Q: What does r2SCAN meta-GGA give for Ag3VO4 (Pmn2_1)?
A: The V_zz(V) is 0.75 ×10²¹ V/m², the quadrupole asymmetry parameter for vanadium is 0.22, the abs(C_Q) for V is 0.944 MHz and the highest-frequency V NQR line is 0.201 MHz.

Task: estimate the r2SCAN meta-GGA result for NbVCu2Si4 (P4mm).
Answer: V_zz(Nb) -1.90 ×10²¹ V/m², quadrupole asymmetry parameter for niobium 0.00, abs(C_Q) for Nb 14.7 MHz, highest-frequency Nb NQR line 2.45 MHz, V_zz(V) -2.85 ×10²¹ V/m² and quadrupole asymmetry parameter for vanadium 0.00

Task: estimate the r2SCAN meta-GGA result for Na2ZnInF8 (P2/m).
Answer: V_zz(Na) -0.30 ×10²¹ V/m², quadrupole asymmetry parameter for sodium 0.20, abs(C_Q) for Na 0.764 MHz, highest-frequency Na NQR line 0.385 MHz, V_zz(Zn) 7.94 ×10²¹ V/m² and quadrupole asymmetry parameter for zinc 0.05

Q: What does r2SCAN meta-GGA give for Ti3Fe8In (R3m)?
A: The V_zz(In) is 1.23 ×10²¹ V/m², the quadrupole asymmetry parameter for indium is 0.00, the abs(C_Q) for In is 23.0 MHz and the highest-frequency In NQR line is 3.83 MHz.